First-principles data

r²SCAN run on (010)-oriented SnRhS surface (space group P2_1/c), top layer SnS, then Rh, from the bulk band edges finished: CBM depth below vacuum = 4.7 eV
r²SCAN+rVV10 run on (100)-oriented SiAs4Se8 surface (space group F-43m), top layer As2Se4, then Si, from the bulk band edges finished: CBM depth below vacuum = 4.6 eV
HSE06 run on InVF4 (space group C2/c), (31-1) surface, ending in F over F and F, from the bulk band edges finished: CBM depth below vacuum = 3.3 eV
r²SCAN run on hafnium titanate (HfTiO4) (space group P-1), (001) face, top layer O, then O and Hf, from the bulk band edges finished: CBM depth below vacuum = 4.4 eV
HSE06 run on (10-110)-oriented MgCa4Te5 surface (space group R-3m), top layer MgCa4Te5, then MgCa4Te5, from the bulk band edges finished: CBM depth below vacuum = 2.6 eV
HSE06 run on ilmenite-type CuVO3 (space group R-3), (0001) surface, ending in Cu over 3 O, from the bulk band edges finished: CBM depth below vacuum = 4.0 eV
HSE06 run on (001)-oriented Cu2PO4F surface (space group C2/c), top layer a half-occupied layer of Cu, then OF, 2 O, Cu, O, P, P, O, Cu, 2 O, OF and 2 Cu, from the bulk band edges finished: CBM depth below vacuum = 4.3 eV
HSEsol run on (110)-oriented Al2GaAs3 surface (space group Cmc2_1), 12.0 Å film finished: CBM depth below vacuum = 3.7 eV
HSE06 run on (100)-oriented Sr7GeN6 surface (space group Pbcn), top layer Sr, then Sr and N, from the bulk band edges finished: CBM depth below vacuum = 0.1 eV
HSE06 run on (011)-oriented Sn2Ca3Sr surface (space group Pmc2_1), top layer Ca, then Sn and Ca, from the bulk band edges finished: CBM depth below vacuum = 2.4 eV
r²SCAN run on Ga2TeSe, 2D form, two layers, turned 180°, Se over Ga (remark: doubtful) finished: CBM depth below vacuum = 3.7 eV
r²SCAN+U run on (110)-oriented Ta2MnCa2O8 surface (space group C2/c), top layer CaO, then O, from the bulk band edges finished: CBM depth below vacuum = 0.5 eV
r²SCAN+rVV10 run on (110)-oriented ZnBaGeSe4 surface (space group Ama2), top layer 2 Se, then BaZnGe, from the bulk band edges finished: CBM depth below vacuum = 4.2 eV
r²SCAN run on ScSe2, Y atom occupying a Sc lattice site (YSc) in a sheet, 1 in 12 finished: CBM depth below vacuum = 4.4 eV
rVV10 run on SbS2 (space group C2/m), sheet, 1 layer finished: CBM depth below vacuum = 4.2 eV
HSE06 run on (110)-oriented MgCa3Te4 surface (space group P4/mmm), top layer MgCa3Te4, then MgCa3Te4, from the bulk band edges finished: CBM depth below vacuum = 2.8 eV
HSE06 run on (001)-oriented La3ONSe2 surface (space group C2/m), top layer Se, then La, from the bulk band edges finished: CBM depth below vacuum = 3.2 eV
r²SCAN run on (011)-oriented Sr2P2S6 surface (space group P2_1/c), top layer SrS, then 2 S, from the bulk band edges finished: CBM depth below vacuum = 2.2 eV
HSE06 run on (11-1)-oriented InAgSeS surface (space group Cc), top layer Se, then In, from the bulk band edges finished: CBM depth below vacuum = 4.8 eV
LDA run on (010)-oriented SnAg2Se3 surface (space group Cmc2_1), 11.0 Å film finished: CBM depth below vacuum = 5.1 eV
TASK run on (001)-oriented GaNaAs surface (space group C2/m), 7.1 Å film finished: CBM depth below vacuum = 1.2 eV
SOGGA run on (001)-oriented WZn2O4 surface (space group C2/c), 10.8 Å film (remark: doubtful: the cells may differ in a second way, such as a distortion that only some of them made, so their differences needn't come from the stated change) finished: CBM depth below vacuum = 3.4 eV
BEEF-vdW run on (110)-oriented SrAsH surface (space group P2_1/m), 12.6 Å film finished: CBM depth below vacuum = 3.0 eV
HSE06 run on cesium bismuth bromide (Cs3Bi2Br9) (space group P-3m1), (10-10) face, top layer 2 Br, then CsBiBr, 2 Br and CsBiBr, from the bulk band edges finished: CBM depth below vacuum = 3.4 eV